formula & symmetry & system & method & result \\
\hline
BaTi$_{2}$O$_{5}$ & Pnma, #62 & H$_\text{i}$ & r2SCAN with HSE06 band edges & N$_{unpaired}$ (q = +1) 0.00; N$_{unpaired}$ (q = 0) 1; N$_{unpaired}$ (q = -1) 0.00 \\
TmCuPb & P6$_{3}$mc, #186 & - & r²SCAN & DOS at E$_{F}$ 0.12 per eV per atom \\